First-principles data

| Compound | Symmetry | Functional | Result |
|---|---|---|---|
| Fe3Co2Pt | P2/m | DFT (PBE) | unit cell volume 74.94 Å³; number of formula units Z 1 |
| ilmenite iron(II) titanate | R-3 | rVV10 | cell volume V (hexagonal axes) 318.3 Å³; number of formula units Z 6 |
| D019 Ir<sub>3</sub>Mo | - | HSEsol | cell volume V (8 atoms) 111.2 Å³ |
| B<sub>2</sub>FeO<sub>6</sub>Zr | R-3 | DFT (PBE) | cell volume (hexagonal axes, 30 atoms) 310.2 Å³ |
| Au<sub>2</sub>HgSiTe<sub>4</sub> | I-42m | HISS | cell volume V (16 atoms) 485.0 Å³; volume per atom 30.31 Å³ |
| Cs4TaSb3N8 | P-4 | MACE-MPA-0 (machine-learned potential) | unit cell volume (16 atoms) 344.1 Å³ |
| Pd2CuSn | P4/mmm | r²SCAN+rVV10 | unit cell volume (4 atoms) 60.61 Å³; volume per atom 15.15 Å³ |
| Mg3Ir2RhGa3 | P-62m | vdW-DF-cx | volume of the conventional unit cell 141.3 Å³; number of formula units Z 1 |
| CMoNTa | P3m1 | DFT (PBEsol) | conventional cell volume (4 atoms) 42.08 Å³ |
| CoPd2CuGe2 | C2/m | r2SCAN meta-GGA | unit cell volume 166.4 Å³; number of atoms in the cell 12 |
| AsGaSi<sub>2</sub> | R3m | r2SCAN meta-GGA | conventional cell volume (hexagonal axes) 256.8 Å³; number of formula units Z 3 |
| FeNi<sub>3</sub>Zn | C2/m | r2SCAN meta-GGA | conventional cell volume (20 atoms) 224.6 Å³ |
| GeO<sub>4</sub>Pb | Cmmm | SevenNet-0+D3(BJ) (machine-learned potential) | unit cell volume (12 atoms) 142.2 Å³; volume per atom 11.85 Å³ |
| MoN<sub>3</sub>Ta<sub>2</sub> | R32 | HISS | volume of the conventional unit cell (hexagonal axes, Z = 3) 185.8 Å³; volume per atom 10.32 Å³ |
| CSiSnZr | Pmn2<sub>1</sub> | MACE-MPA-0 (machine-learned potential) | unit cell volume 134.4 Å³; number of formula units Z 2 |
| Al<sub>4</sub>CuMnSc<sub>2</sub> | Amm2 | SevenNet-l3i5 (machine-learned potential) | cell volume 263.0 Å³; number of atoms in the cell 16 |
| MgGa2GeN4 | Pmm2 | PET-OMAD-S (machine-learned potential) | cell volume (Z = 1) 93.26 Å³ |
| Bi<sub>2</sub>IrTe<sub>5</sub> | P-3 | r²SCAN+rVV10 | volume of the unit cell (Z = 4) 1065 Å³ |
| BrI<sub>7</sub>Mo<sub>2</sub>O<sub>2</sub> | P1 | rVV10 | cell volume V 364.2 Å³; number of formula units Z 1; volume per atom 30.35 Å³ |
| TiRhPtCu | Pmmm | SG4 | volume of the unit cell (4 atoms) 54.36 Å³; volume per atom 13.59 Å³ |
| Hf<sub>2</sub>Ir<sub>2</sub>La | I4/mmm | r2SCAN meta-GGA | cell volume V 224.1 Å³; number of atoms in the cell 10 |
| LaCuOSe | P4/nmm | revTPSS | unit-cell volume (8 atoms) 141.4 Å³ |
| Cd<sub>3</sub>Sn | Pm-3m | DFT (PBEsol) | unit cell volume 90.75 Å³; number of atoms in the cell 4 |
| InMnMoO<sub>6</sub>Sc | R3 | DFT (PBEsol) | unit-cell volume (hexagonal axes) 349.2 Å³; number of formula units Z 3 |